Computed values

Q: What does MACE-MPA-0 (machine-learned potential) give for IrBiTe [#31]?
A: The volume per atom is 25.2 Å³/atom.

Task: estimate the r2SCAN+rVV10 result for CsRbPdI4 [#47].
Answer: energy above hull (E_hull) 28 meV/atom, cohesive energy of the solid 2.79 eV per atom, density 4.24 g/cm³ and formation energy per atom including spin-orbit coupling -1.079 eV per atom

Task: estimate the PET-MAD-S 1.6 (machine-learned potential) result for Ca2ZnAl6 [C2/m].
Answer: incompressibility 58 GPa

As measured, MnCO3 (rhombohedral, R-3c) has a density of 3.7 g/cm³ (single crystal).
Q: What does r2SCAN+U give for MnCO3 (manganese carbonate) [#13]?
A: The energy above hull (E_hull) is 35 meV/atom and the density is 3.56 g/cm³.

Q: What does HSE06 give for FeCo3Ni2(100) surface [#12] (10.4 Å film) (remark: doubtful: the run may have ended in a false, metastable or unconverged electronic or spin state)?
A: The density of states within about 0.2 eV of the Fermi energy is 0.297 states/eV per atom, the spin polarisation of the electronic states near the Fermi level is -25.70 % and the largest local spin magnetic moment μ_spin is 3.140 μ_B.

Q: What does r2SCAN, with independent particles give for Sc4ZrAu5 [#12] (gap: HSE06, wavelength: 248, period: 100, width: 30, height: 150)?
A: The film refractive index at 248 nm is 2.59 and the Im(ñ) of the film at 248 nm is 1.51.

Q: What does r²SCAN give for SrPdZn4 [#51]?
A: The Sr 4d PDOS at E_F (states/eV/Sr atom) is 0.66, the Pd 4d PDOS at E_F (states/eV/Pd atom) is 0.15 and the Zn 3d PDOS at E_F (states/eV/Zn atom) is 0.007.

Q: What does r2SCAN+rVV10 give for Pr2(CN2)3 [#12] (remark: 4f moments left out)?
A: The net magnetic moment μ is 0.00 Bohr magnetons per atom.

Task: estimate the r2SCAN+rVV10 result for C18H10N4O4Zn [#2].
Answer: K/G 3.40, speed of longitudinal sound waves 4.09 km s⁻¹, shear-wave speed c_s 1.88 km s⁻¹, v_m 2.12 km s⁻¹, θ_D 294 K and theoretical minimum κ_L 0.95 W/m·K

Q: What does r2SCAN+rVV10 with HSE06 band edges give for the hexagonal ZnS(10-10)/monoclinic Ag2ZnSiS4(010) interface?
A: The barrier height for holes going from the film to the substrate is -0.10 eV and the barrier height for electrons going from the substrate to the film is 0.36 eV.

Q: What does the bands' velocities (r2SCAN, with PBEsol's spin-orbit correction) give for RaTa7O9 [#123]?
A: The r²SCAN intraband plasma frequency with spin-orbit coupling correction, if any is 2.78 eV.

Task: estimate the r2SCAN+rVV10 result for AmICl [#62].
Answer: energy above hull (E_hull) 0.0 meV/atom, cohesive energy of the solid 3.95 eV per atom, density 7.71 g/cm³ and formation energy per atom including spin-orbit coupling -2.062 eV per atom

Q: What does r²SCAN give for Mg2Rh12P7 [#174]?
A: The R(450 nm) is 52 %, the R(550 nm) is 48 %, the R(633 nm) is 50 % and the R(650 nm) is 51 %.

Task: estimate the r²SCAN result for Li2Tl(CO3)(PO4) [#11].
Answer: hole effective mass at 2 degrees from the crystallographic a direction 4.8 m₀ and effective mass of holes at 2° to the ab-plane normal 22 m₀

Q: What does r2SCAN+rVV10 give for Zn(0001) bonded to V2O5(001) (shcherbinaite type)?
A: The vertical distance across the interface is 2.41 Å.

Task: estimate the r²SCAN result for YbPo [Fm-3m].
Answer: incompressibility 37 GPa

Q: What does r²SCAN give for CuAgB2S2Se2 [#5]?
A: The average high-frequency dielectric constant is 8.058 and the directionally averaged long-wavelength refractive index is 2.839.

Task: estimate the LDA result for SrMgZnGe2 [I-4m2] (remark: doubtful: it includes the strain energy of another functional's geometry).
Answer: E_f -0.45 eV per atom

Task: estimate the HSE06 result for N vacancy in MgTiN2 [R-3m] (remark: By its imaginary polar vibration the perfect crystal would distort at 0 K, and these numbers are for the undistorted form).
Answer: (+3/+2) triple donor level above the valence band 0.89 eV and (+3/+2) triple donor level below the conduction band 0.40 eV

Task: estimate the r2SCAN with HSE06's shift result for a-ZnO-SnO2 (molar ratio 64:36) (remark: a learned potential made the glass).
Answer: index of refraction (n) for 633 nm light 2.105

Q: What does r²SCAN give for RaMn2N2 [#62]?
A: The E_f is -0.59 eV per atom.

Q: What does r2SCAN+rVV10 give for RuNiAl2 [Fm-3m]?
A: The volume per atom is 12.4 Å³/atom.

Task: estimate the r²SCAN result for LiNbO2 (lithium niobite) [#160] (at 300 K).
Answer: phonon frequency below which 50% of the heat is carried for a grain size of 100 nm 172 cm-1 and phonon frequency below which 90% of the heat is carried for a grain size of 100 nm 311 cm-1

Q: What does r2SCAN+rVV10 give for SnB2O3F2 [P31m] (at 300 K)?
A: The phonon frequency below which 50% of the heat is carried for a grain size of 100 nm is 123 cm-1 and the phonon frequency below which 90% of the heat is carried for a grain size of 100 nm is 609 cm-1.